First-principles data

Within PBE+U, monoclinic Ca$_{2}$CoAs$_{2}$O$_{8}$ (No. 12) is found to have a net moment per formula unit of 0.00 μB.

Within r2SCAN+rVV10, tetragonal Cu$_{6}$MnTaTe$_{8}$ (No. 115) is found to have a net moment per formula unit of 0.00 μB.

cubic PtCd$_{2}$ (No. 225) was studied in DFT-r2SCAN, where its net moment per formula unit equals 0.00 μB.

Within r2SCAN+rVV10, tetragonal In$_{2}$BiSb (No. 122) is found to have a net moment per formula unit of 0.00 μB.